DFT results

Within r2SCAN with HSE06 band edges, the Lu_Na defect in Na2LuMoO4(PO4) (space group #73) (remark: further charges may be stable) is found to have a transition level above valence band (+2/+1) of 4.27 eV, a transition level below conduction band (+2/+1) of 1.44 eV, a transition level above valence band (+1/0) of 4.84 eV and a transition level below conduction band (+1/0) of 0.87 eV.
Within HSE, the Hf_Sn defect in amorphous zinc-tin-oxygen (20 at.% Zn, 20 at.% Sn and 60 at.% O) (mean over sites) (remark: this method failed its lab check; a learned potential made the glass) is found to have a transition level above valence band (+1/0) of 0.76 eV and a transition level below conduction band (+1/0) of 1.74 eV.
Within HSE, the Mn_Cu defect in NdCuS2 (space group #14) (remark: 4f levels left out) is found to have a transition level above valence band (+1/0) of 1.89 eV and a transition level below conduction band (+1/0) of 0.17 eV.
The H_i defect in Al8SbAs7 (space group #216) was studied in r2SCAN with HSE06 band edges, where its transition level above valence band (+1/-1) equals 0.67 eV and its transition level below conduction band (+1/-1) equals 0.98 eV.
An Al_Ge-F_i pair in alpha-Ge was studied in HSE, where its transition level above valence band (0/-2) equals 0.57 eV and its transition level below conduction band (0/-2) equals 0.18 eV.
The F_O defect in La3YO6 (space group #148) (site 18f at 0.03 0.21 0.41) was studied in r2SCAN with HSE06 band edges, where its transition level above valence band (+1/0) equals 4.95 eV, its transition level below conduction band (+1/0) equals 0.44 eV, its transition level above valence band (0/-1) equals 5.12 eV and its transition level below conduction band (0/-1) equals 0.27 eV.
Within HSE, the V_Sn defect in SnGeO4 (space group #65) is found to have a transition level above valence band (+1/0) of 0.99 eV, a transition level below conduction band (+1/0) of 1.98 eV, a transition level above valence band (0/-1) of 2.01 eV, a transition level below conduction band (0/-1) of 0.96 eV, a transition level above valence band (-1/-3) of 2.11 eV and a transition level below conduction band (-1/-3) of 0.86 eV.
The Al_Mg defect in AgMg2GaS4 (space group #121) was studied in HSE (remark: further charges may be stable), where its transition level above valence band (+1/0) equals 3.20 eV and its transition level below conduction band (+1/0) equals 0.06 eV.
The V_Cu defect in Cu2BeSiS4 (space group #121) was studied in DD-RSH-CAM, where its transition level above valence band (0/-1) equals 0.15 eV and its transition level below conduction band (0/-1) equals 3.14 eV.
Within r2SCAN with HSE06 band edges, the V_O defect in Li4InAsO6 (space group #5) (site 4c at 0.22 0.15 0.28) (remark: further charges may be stable) is found to have a transition level above valence band (+2/0) of 2.61 eV, a transition level below conduction band (+2/0) of 2.28 eV, a transition level above valence band (0/-1) of 4.35 eV, a transition level below conduction band (0/-1) of 0.54 eV, a transition level above valence band (-1/-2) of 4.37 eV and a transition level below conduction band (-1/-2) of 0.52 eV.
Within HSE, the Nb_Hf defect in Ca2HfO4 (space group #55) is found to have a transition level above valence band (+1/0) of 3.64 eV, a transition level below conduction band (+1/0) of 1.82 eV, a transition level above valence band (0/-1) of 4.80 eV and a transition level below conduction band (0/-1) of 0.66 eV.
The Se_i defect in CaGa2Se4 (space group #97) was studied in r2SCAN+rVV10 with HSE06 band edges, where its transition level above valence band (+2/+1) equals 1.29 eV, its transition level below conduction band (+2/+1) equals 1.33 eV, its transition level above valence band (+1/0) equals 1.95 eV, its transition level below conduction band (+1/0) equals 0.67 eV, its transition level above valence band (0/-1) equals 2.05 eV and its transition level below conduction band (0/-1) equals 0.57 eV.
Within r2SCAN+rVV10 with HSE06 band edges, the Cl_i defect in Cs2LiScCl6 (space group #166) is found to have a transition level above valence band (+1/-1) of 2.04 eV and a transition level below conduction band (+1/-1) of 3.37 eV.
Within r2SCAN+rVV10 with HSE06 band edges, the Cs_Cd defect in hexagonal CsCdBr3 (remark: further charges may be stable) is found to have a transition level above valence band (0/-1) of 1.33 eV and a transition level below conduction band (0/-1) of 2.79 eV.
The S_O defect in Rh2O3(II)-type Ga2O3 (site 8d at 0.15 0.39 0.4) was studied in DD-RSH-CAM (remark: further charges may be stable), where its transition level above valence band (+4/+2) equals 2.52 eV, its transition level below conduction band (+4/+2) equals 2.92 eV, its transition level above valence band (+2/0) equals 2.69 eV and its transition level below conduction band (+2/0) equals 2.75 eV.
The V_O defect in Ga4SnO7 (space group #31) (site 4b at 0.14 0.18 0.65) was studied in r2SCAN with HSE06 band edges (remark: further charges may be stable), where its transition level above valence band (+2/0) equals 1.56 eV and its transition level below conduction band (+2/0) equals 2.34 eV.
A Ge_Ga-Li_Ga pair in wurtzite GaN was studied in r²SCAN, where its transition level above valence band (+1/0) equals -0.07 eV and its transition level above valence band (0/-1) equals 0.36 eV.
Th vacancy in ThNF (space group R-3m) was studied in r2SCAN with HSE06 band edges, where its transition level above valence band (+2/+1) equals 0.65 eV and its transition level below conduction band (+2/+1) equals 2.64 eV.
Within DD-RSH-CAM, the V_O defect in Zn2SiO4-II (remark: further charges may be stable) is found to have a transition level above valence band (+2/0) of 4.55 eV and a transition level below conduction band (+2/0) of 2.27 eV.
Within r2SCAN with HSE06 band edges, the O_i defect in Cs2SO4 (space group #62) is found to have a transition level above valence band (+1/0) of 1.15 eV, a transition level below conduction band (+1/0) of 5.87 eV, a transition level above valence band (0/-1) of 3.23 eV, a transition level below conduction band (0/-1) of 3.78 eV, a transition level above valence band (-1/-2) of 6.26 eV and a transition level below conduction band (-1/-2) of 0.76 eV.
The O_N defect in Ga27As26N (space group #1) was studied in DD-RSH-CAM, where its transition level above valence band (+1/0) equals 0.88 eV, its transition level below conduction band (+1/0) equals 0.30 eV, its transition level above valence band (0/-1) equals 0.94 eV and its transition level below conduction band (0/-1) equals 0.23 eV.
Within HSE, the N_Te defect in Cu2GaAlTe4 (space group #82) is found to have a transition level above valence band (0/-1) of 0.04 eV and a transition level below conduction band (0/-1) of 1.55 eV.
Within HSE, the Mg_La defect in La3CuSiS7 (space group #173) (remark: further charges may be stable) is found to have a transition level above valence band (+1/-1) of 0.50 eV and a transition level below conduction band (+1/-1) of 2.17 eV.
The Nb_Ti defect in Ca2TiO4 (space group #62) was studied in r2SCAN with HSE06 band edges, where its transition level above valence band (0/-1) equals 5.58 eV.